{"formula": "MgHg7S6Se2", "sg": "P3m1", "xc": "r2SCAN", "cell volume (16 atoms) [Å³]": 424.5, "volume per atom [Å³]": 26.53}
{"formula": "Mn2Fe3Co3", "sg": "Pmm2", "xc": "PET-OMat-S (machine-learned potential)", "volume of the unit cell [Å³]": 82.02, "number of formula units Z": 1}
{"formula": "orthorhombic Cu₂NiO₄", "sg": "No. 74", "xc": "MACE-MPA-0 (machine-learned potential)", "remark": "doubtful: it relaxed to a cell whose proportions differ from the given one's by over 8%", "unit cell volume [Å³]": 284.8, "number of atoms in the cell": 28}
{"formula": "rhombohedral TiTaCN", "sg": "No. 166", "xc": "PET-OMAD-S (machine-learned potential)", "conventional cell volume (hexagonal axes, Z = 6) [Å³]": 245.3, "volume per atom [Å³]": 10.22}
{"formula": "Lu2GeSe", "sg": "R-3m", "xc": "r2SCAN-L", "conventional cell volume (hexagonal axes, 12 atoms) [Å³]": 280.1, "volume per atom [Å³]": 23.34}
{"formula": "Fe2CoPt5Ni2", "sg": "P4mm", "xc": "EAM (force field)", "conventional cell volume (10 atoms) [Å³]": 127.4}
{"formula": "tetragonal Ag₂BeSiTe₄", "sg": "No. 82", "xc": "r2SCAN+rVV10", "unit-cell volume (Z = 2) [Å³]": 441.8}
{"formula": "tetragonal Sc₄LiAg₃Se₈", "sg": "No. 82", "xc": "HSE06", "volume of the unit cell (32 atoms) [Å³]": 694.4}
{"formula": "C9H12Br2CuN4O3", "sg": "P-1", "xc": "r2SCAN+rVV10", "volume of the conventional unit cell (Z = 2) [Å³]": 641.1}
{"formula": "tetragonal Ta₂OsB₂", "sg": "No. 128", "xc": "r2SCAN", "unit-cell volume [Å³]": 237.0, "number of atoms in the cell": 20}
{"formula": "MgMo3S4", "sg": "P-1", "xc": "r2SCAN+rVV10", "conventional cell volume [Å³]": 280.2, "number of formula units Z": 2}
{"formula": "monoclinic SnSiGe₂", "sg": "No. 6", "xc": "r2SCAN+SOC", "unit cell volume [Å³]": 199.9, "number of formula units Z": 2}